{"compound": "BaSrGa2Ge2", "space_group": "P4mm", "method": "r2SCAN+SOC", "cell volume [Å³]": 165.0, "number of atoms in the cell": 6}
{"compound": "Ca3Rh2Bi3", "space_group": "Cmcm", "method": "r2SCAN", "volume of the unit cell [Å³]": 817.0, "number of formula units Z": 4, "volume per atom [Å³]": 25.53}
{"compound": "Hg5ZnS5Te", "space_group": "Cm", "method": "PBEsol", "volume of the conventional unit cell [Å³]": 619.4, "number of atoms in the cell": 24}
{"compound": "Na2Li3Hg3", "space_group": "P63/mcm", "method": "r2SCAN+rVV10", "conventional cell volume (16 atoms) [Å³]": 352.5}
{"compound": "InSnTe", "space_group": "R-3m", "method": "r2SCAN+rVV10", "unit cell volume (hexagonal axes) [Å³]": 645.1, "number of formula units Z": 6, "volume per atom [Å³]": 35.84}
{"compound": "Rh4Zn3As", "space_group": "I4/mmm", "method": "r2SCAN", "volume of the conventional unit cell [Å³]": 214.8, "number of atoms in the cell": 16}
{"compound": "B2 LiMg", "space_group": "Pm-3m", "method": "PET-OMAD-S (machine-learned potential)", "volume of the unit cell (Z = 1) [Å³]": 39.60}
{"compound": "CuNiF5", "space_group": "C2", "method": "r2SCAN+U", "volume of the unit cell (28 atoms) [Å³]": 305.2, "volume per atom [Å³]": 10.90}
{"compound": "Sc2Ti2O7", "space_group": "C2/m", "method": "HSE06", "unit cell volume (22 atoms) [Å³]": 286.7, "volume per atom [Å³]": 13.03}
{"compound": "rock-salt YN", "method": "MACE-MPA-0 (a learned potential that was trained on PBE), at its own relaxed structure and not DFT's", "volume of the conventional unit cell [Å³]": 118.7, "number of atoms in the cell": 8}
{"compound": "Cs3TbTm2Se6", "space_group": "C2/m", "method": "r2SCAN+rVV10", "unit cell volume [Å³]": 751.2, "number of atoms in the cell": 24}
{"compound": "NiScSe", "space_group": "P21/m", "method": "r2SCAN+rVV10", "volume of the unit cell (Z = 12) [Å³]": 656.6}